DFT results

r2SCAN with HSE06 band edges gives Na on Ca's site in Li4Ca(BO3)2 (Pnnm) (in the growth that favours it most) (remark: further charges may be stable) a formation energy with Fermi level in mid gap of -0.48 eV.
r2SCAN with HSE06 band edges predicts that Si_Ti in rutile titanium(IV) oxide (P42/mnm, no. 136) (Δμ at the growth limit of lowest defect ΔH_f) has a formation energy with Fermi level in mid gap of 0.96 eV.
r2SCAN with HSE06 band edges gives Al_Ge in BeCdGe2P4 (I-4, no. 82) (Wyckoff position 2b at (0, 0, 0.5), most favourable chemical potential limit for the defect) a formation energy with Fermi level in mid gap of 0.02 eV.
r2SCAN with HSE06 band edges predicts that F_O in La2ScAlO6 (P21/c, no. 14) (lattice site 4e (0.19, 0.01, 0.26), growth environment where the defect forms most readily) (remark: further charges may be stable) has a formation energy with Fermi level in mid gap of -0.64 eV.
r2SCAN+rVV10 with HSE06 band edges gives Cd_Se in Cd3BeSe4 (P-43m, no. 215) (Δμ at the growth limit of lowest defect ΔH_f) a formation energy with Fermi level in mid gap of 1.55 eV.
r2SCAN+rVV10 with HSE06 band edges predicts that Se_i in rock-salt barium monoselenide (Fm-3m, no. 225) (Δμ at the growth limit of lowest defect ΔH_f) has a formation energy with Fermi level in mid gap of 1.46 eV.
r2SCAN with HSE06 band edges predicts that Al_Mg in ordered Mg0.75Zn0.25S (P-43m, no. 215) (Δμ at the growth limit of lowest defect ΔH_f) has a formation energy with Fermi level in mid gap of -0.62 eV.
r2SCAN+rVV10 with HSE06 band edges predicts that v_P in ordered Ca3BiAs0.5P0.5 (P21/c, no. 14) (Δμ at the growth limit of lowest defect ΔH_f) has a formation energy with Fermi level in mid gap of 1.48 eV.
r2SCAN with HSE06 band edges predicts that Al on Be's site in ZnBe2S3 (Fdd2) (site 8a at 0 0 0.5, in the growth that favours it most) (remark: further charges may be stable) has a formation energy with Fermi level in mid gap of -0.01 eV.
r2SCAN+rVV10 with HSE06 band edges gives H_i in K2NiF4-type rubidium tetrachlorocadmate (Δμ at the growth limit of lowest defect ΔH_f) a formation energy with Fermi level in mid gap of 1.37 eV.
r2SCAN+rVV10 with HSE06 band edges predicts that Cu vacancy in SrCuSb (P63/mmc) (in the growth that favours it most) (remark: Its formation energy is below zero at every Fermi level, so either the crystal takes up this defect in bulk, or a competing phase that would limit it isn't listed) has a formation energy with Fermi level in mid gap of -0.30 eV.
r2SCAN+rVV10 with HSE06 band edges predicts that Li_Cd in HgCd2Te3 (Cmc21, no. 36) (Δμ at the growth limit of lowest defect ΔH_f) has a formation energy with Fermi level in mid gap of 0.22 eV.